strontium tantalum oxide Sr3Ta4O12 (Im-3) by r²SCAN => misfit strain for the best simple symmetry-preserving match to SrTiO3(111) 2.2 %